Within DFT-r2SCAN, Hf₃MoN₄ (Pm3̄m) is found to have a net magnetization of 0.20 Bohr magnetons per atom.

Within DFT-r2SCAN, Ta4CrFe3 (P4/mmm) is found to have a net magnetization of 0.27 Bohr magnetons per atom.

Within r2SCAN+rVV10, Ca₄O₁₉Ta₆ (I23) is found to have a net magnetization of 0.00 Bohr magnetons per atom.

Within r2SCAN+U, tavorite-type F₂FeLi₂O₈P₂V is found to have a net magnetization of 0.00 Bohr magnetons per atom.

DyGa₂Ni (Cmcm) was studied in DFT-r2SCAN (remark: 4f moments left out), where its net magnetization equals 0.00 Bohr magnetons per atom.

Within N12, Cu₂Li₁₄O₉ (P3̄) is found to have a net magnetization of 0.08 Bohr magnetons per atom.

HfSe₃TeV (Pm) (magnetic ordering: ferromagnetic) was studied in HSEsol, where its net magnetization equals 0.24 Bohr magnetons per atom.

Within r2SCAN+rVV10, K2BeVSe4 (Fddd) is found to have a net magnetization of 0.12 Bohr magnetons per atom.

Al₂Co₃Si (P4/mmm) was studied in DFT-r2SCAN, where its net magnetization equals 0.24 Bohr magnetons per atom.

Within r2SCAN+U, Ca₈Fe₂Mg₅O₄₈Si₁₆ (C2) is found to have a net magnetization of 0.00 Bohr magnetons per atom.

Within DFT-r2SCAN, C₁₂Fe₈La₂₁Sb₇ (Fm3̄m) is found to have a net magnetization of 0.00 Bohr magnetons per atom.

Within DFT-r2SCAN, Ag₃InY₄ (R3̄m) is found to have a net magnetization of 0.00 Bohr magnetons per atom.